compound	space group	method	result
BaRu$_{2}$SiP	I4mm	PBEsol	volume of the unit cell (10 atoms) 192.8 Å³
Ti$_{8}$Ge$_{16}$O$_{47}$Se	P1	HSE06	volume of the unit cell 941.8 Å³; number of formula units Z 1
Cs$_{4}$AlNbBr$_{12}$	R$\bar{3}$m	PBE	volume of the unit cell (hexagonal axes) 2112 Å³; number of formula units Z 3
CdZnTe2	P3m1	bond-order (force field)	volume of the unit cell 122.8 Å³; number of formula units Z 1